Calculated properties

Q: What does r2SCAN give for monoclinic ordered In0.25Ga0.75Sb (Pm)?
A: The average nearest-neighbor distance around Sb (CN = 4) is 2.704 Å.